DFT results

DFT (r2SCAN) run on La₅AgIn₄ intermetallic (P4/mmm) finished: DOS at the Fermi level = 0.60 per eV per atom
r2SCAN+rVV10 run on amorphous C38H33Si29 at 2.379 g/cm³ (remark: a learned potential made the glass) finished: site-averaged C Born charge = -1.85 e, site-averaged H Born charge = -0.09 e, site-averaged Si Born charge = 2.47 e
DFT (r2SCAN) run on Ti6MnBi2 (P-62m) finished: absolute value of eQV_zz/h at the bismuth nucleus = 153 MHz, highest pure quadrupole resonance frequency of bismuth = 25.5 MHz
r2SCAN, from the Fermi surface run on Sn₂Ca₅Ge₂Te₃ (P4/mmm) finished: mean plasma energy ħω_p = 2.90 eV
EAM (force field) run on Ti₆CoCu₅ intermetallic (Cmm2), (010)-oriented surface, film thickness 6.5 Å finished: specific surface energy = 1.5 J m⁻²
r2SCAN+rVV10 run on C13H18F3NO4 (P21) finished: electron effective mass along [010] = 4.1 m_0
hybrid DFT (HSE06) run on monoclinic ZrO2 (P21/c), Nb on Zr's site next to a vacancy of Zr (remark: v_Zr can rearrange into a lower defect) finished: binding energy (positive = bound) for (Nb_Zr-V_Zr)⁻³ formed from Nb_Zr⁺¹ + V_Zr⁻⁴ = 1.19 eV, binding energy (positive = bound) for (Nb_Zr-V_Zr)⁻⁴ formed from Nb_Zr⁰ + V_Zr⁻⁴ = 0.33 eV
DFT (r2SCAN) run on TiNbIn₂ intermetallic (P4/mmm) finished: absolute value of eQV_zz/h at the niobium nucleus = 39.7 MHz, highest pure quadrupole resonance frequency of niobium = 6.62 MHz, principal component of the electric field gradient at the indium site = -13.5 ×10²¹ V/m², EFG asymmetry (In) = 0.20, absolute value of eQV_zz/h at the indium nucleus = 251 MHz, highest pure quadrupole resonance frequency of indium = 41.7 MHz
r2SCAN with HSE06 band edges run on PtSi contact to Si(001), with interfacial Ga (remark: this method failed its lab check) finished: electron barrier height = 0.80 eV, hole barrier height = 0.32 eV
hybrid DFT (HSE06) run on Sr2Cu4AuAs3 (P-4m2) finished: theoretical VBM–CBM gap = 0.0 eV
r2SCAN+rVV10 run on C₂H₄Cl₂HgN₄ (P2₁/c) finished: Hg 5d orbital occupancy per atom = 9.9, occupied Hg 5d band center relative to the valence band maximum = -5.19 eV, C 2p orbital occupancy per atom = 2.8, occupied C 2p band center relative to the valence band maximum = -4.66 eV, N 2p orbital occupancy per atom = 3.3, occupied N 2p band center relative to the valence band maximum = -4.63 eV
r2SCAN+rVV10 with HSE06 band edges run on F-43m AlSb(100) on P212121 As2O5(100) finished: valence band offset of AlSb with respect to As₂O₅ = 2.86 eV, conduction band offset of AlSb with respect to As₂O₅ = 0.62 eV
DFT (r2SCAN) run on CaCu2Si2 (I4/mmm) finished: mean onsite force constant of the calcium atoms = 92 N/m, mean onsite force constant of the copper atoms = 92 N/m, mean onsite force constant of the silicon atoms = 151 N/m
DFT-PBEsol run on TiSiSe (P4/nmm) finished: elastic constant C44 = 95.75 GPa, Poisson's ratio νH in the Hill approximation = 0.209, longitudinal wave velocity of the polycrystalline aggregate = 6.640 km/s, polycrystalline shear wave velocity = 4.027 km/s, Debye temperature ΘD from the average sound velocity = 528.6 K
PBEsol+DMFT run on MnRu₂Al intermetallic (R3̄m) finished: highest long-lived on-site d-electron moment in the paramagnetic (PM) phase = 2.712 μB, instantaneous d-shell moment (maximum over sites) = 3.070 μB
HSE06 with spin–orbit coupling run on TeSe₂ (P2₁) finished: ni(600 K) = 3.3e+14 cm^-3, ni(900 K) = 4.5e+16 cm^-3